{"compound": "zirconium iron ruthenium carbide ZrFeRu₂C", "space_group": "P4/mmm", "method": "r2SCAN", "Zr 4d projected DOS at the Fermi level (states/eV per Zr atom)": 0.10, "Fe 3d projected DOS at the Fermi level (states/eV per Fe atom)": 0.32, "Ru 4d projected DOS at the Fermi level (states/eV per Ru atom)": 0.30, "C 2p projected DOS at the Fermi level (states/eV per C atom)": 0.053}
{"compound": "tantalum ruthenium sulfide TaRuS₄", "space_group": "Amm2", "method": "r2SCAN+rVV10", "Ru 4d projected DOS at the Fermi level (states/eV per Ru atom)": 0.94, "Ta 5d projected DOS at the Fermi level (states/eV per Ta atom)": 0.086, "S 3p projected DOS at the Fermi level (states/eV per S atom)": 0.20}
{"compound": "intermetallic Nb₃VMn₈", "space_group": "P1", "method": "r2SCAN", "Nb 4d projected DOS at the Fermi level (states/eV per Nb atom)": 1.04, "V 3d projected DOS at the Fermi level (states/eV per V atom)": 1.11, "Mn 3d projected DOS at the Fermi level (states/eV per Mn atom)": 0.52}
{"compound": "intermetallic Ta₂MnAl₃", "space_group": "P6₃/mmc", "method": "r2SCAN", "Ta 5d projected DOS at the Fermi level (states/eV per Ta atom)": 0.63, "Mn 3d projected DOS at the Fermi level (states/eV per Mn atom)": 0.86, "Al 3p projected DOS at the Fermi level (states/eV per Al atom)": 0.13}
{"compound": "Pt2Bi3Te", "space_group": "P-3m1", "method": "r2SCAN+rVV10", "Pt 5d projected DOS at the Fermi level (states/eV per Pt atom)": 0.17, "Bi 6s projected DOS at the Fermi level (states/eV per Bi atom)": 0.027, "Bi 6p projected DOS at the Fermi level (states/eV per Bi atom)": 0.60, "Te 5s projected DOS at the Fermi level (states/eV per Te atom)": 0.025, "Te 5p projected DOS at the Fermi level (states/eV per Te atom)": 0.19}
{"compound": "Eu₂O₂Te", "space_group": "I4/mmm", "method": "r2SCAN", "Eu 5d projected DOS at the Fermi level (states/eV per Eu atom)": 0.083, "Eu 4f projected DOS at the Fermi level (states/eV per Eu atom)": 1.84, "O 2p projected DOS at the Fermi level (states/eV per O atom)": 0.14, "Te 5s projected DOS at the Fermi level (states/eV per Te atom)": 0.010, "Te 5p projected DOS at the Fermi level (states/eV per Te atom)": 0.93}
{"compound": "VNi9Zn2", "space_group": "P4/mmm", "method": "r2SCAN", "V 3d projected DOS at the Fermi level (states/eV per V atom)": 0.56, "Ni 3d projected DOS at the Fermi level (states/eV per Ni atom)": 0.57, "Zn 3d projected DOS at the Fermi level (states/eV per Zn atom)": 0.015}
{"compound": "intermetallic ZrZnIn₂", "space_group": "P4/mmm", "method": "r2SCAN", "Zr 4d projected DOS at the Fermi level (states/eV per Zr atom)": 0.59, "Zn 3d projected DOS at the Fermi level (states/eV per Zn atom)": 0.007, "In 5s projected DOS at the Fermi level (states/eV per In atom)": 0.017, "In 5p projected DOS at the Fermi level (states/eV per In atom)": 0.13}
{"compound": "intermetallic ScHfNi", "space_group": "Pnma", "method": "r2SCAN", "Sc 3d projected DOS at the Fermi level (states/eV per Sc atom)": 0.67, "Hf 5d projected DOS at the Fermi level (states/eV per Hf atom)": 0.55, "Ni 3d projected DOS at the Fermi level (states/eV per Ni atom)": 0.24}
{"compound": "AgSn5", "space_group": "Cmmm", "method": "r2SCAN", "Ag 4d projected DOS at the Fermi level (states/eV per Ag atom)": 0.064, "Sn 5s projected DOS at the Fermi level (states/eV per Sn atom)": 0.094, "Sn 5p projected DOS at the Fermi level (states/eV per Sn atom)": 0.45}
{"compound": "intermetallic NiRu₂Ga₃", "space_group": "P4/mmm", "method": "r2SCAN", "Ni 3d projected DOS at the Fermi level (states/eV per Ni atom)": 0.38, "Ru 4d projected DOS at the Fermi level (states/eV per Ru atom)": 0.96, "Ga 4s projected DOS at the Fermi level (states/eV per Ga atom)": 0.012, "Ga 4p projected DOS at the Fermi level (states/eV per Ga atom)": 0.12}
{"compound": "In7Sn5Bi", "space_group": "Cm", "method": "r2SCAN", "In 5s projected DOS at the Fermi level (states/eV per In atom)": 0.11, "In 5p projected DOS at the Fermi level (states/eV per In atom)": 0.28, "Sn 5s projected DOS at the Fermi level (states/eV per Sn atom)": 0.071, "Sn 5p projected DOS at the Fermi level (states/eV per Sn atom)": 0.38, "Bi 6s projected DOS at the Fermi level (states/eV per Bi atom)": 0.035, "Bi 6p projected DOS at the Fermi level (states/eV per Bi atom)": 0.50}
{"compound": "strontium zinc aluminum silicide Sr₂Zn₄AlSi₃", "space_group": "P-4m2", "method": "r2SCAN", "Sr 4d projected DOS at the Fermi level (states/eV per Sr atom)": 0.23, "Zn 3d projected DOS at the Fermi level (states/eV per Zn atom)": 0.012, "Al 3p projected DOS at the Fermi level (states/eV per Al atom)": 0.31, "Si 3p projected DOS at the Fermi level (states/eV per Si atom)": 0.27}
{"compound": "barium strontium zinc germanide Ba₂SrZn₂Ge₂", "space_group": "R-3m", "method": "r2SCAN+rVV10", "Ba 5d projected DOS at the Fermi level (states/eV per Ba atom)": 0.87, "Sr 4d projected DOS at the Fermi level (states/eV per Sr atom)": 0.33, "Zn 3d projected DOS at the Fermi level (states/eV per Zn atom)": 0.003, "Ge 4s projected DOS at the Fermi level (states/eV per Ge atom)": 0.003, "Ge 4p projected DOS at the Fermi level (states/eV per Ge atom)": 0.087}
{"compound": "samarium cobalt boride SmCo₂B₂", "space_group": "I4/mmm", "method": "r2SCAN", "Sm 5d projected DOS at the Fermi level (states/eV per Sm atom)": 0.48, "Co 3d projected DOS at the Fermi level (states/eV per Co atom)": 0.38, "B 2p projected DOS at the Fermi level (states/eV per B atom)": 0.15}
{"compound": "intermetallic SrCa₄Rh₂", "space_group": "Ima2", "method": "r2SCAN", "Sr 4d projected DOS at the Fermi level (states/eV per Sr atom)": 0.61, "Ca 3d projected DOS at the Fermi level (states/eV per Ca atom)": 0.36, "Rh 4d projected DOS at the Fermi level (states/eV per Rh atom)": 0.21}